When AgFe2Mo3O12 in P-1 is calculated with r2SCAN+U shifted to the HSE06 gap, the refractive index at 19° from [001] at a wavelength of 589 nm is 2.11, the refractive index at 589 nm in a direction 24° from the b axis is 2.24 and the n(589 nm) at 36° from the a axis is 2.28.
When triclinic C₁₂H₂₂N₁₀O₈ in P-1, no. 2 is calculated with r2SCAN+rVV10 shifted to the HSE06 gap, the refractive index at 589 nm in a direction 28° from the b axis is 1.60, the real part of the refractive index for E ∥ c at 589 nm is 1.74 and the n(589 nm) at 29° from the a axis is 2.13.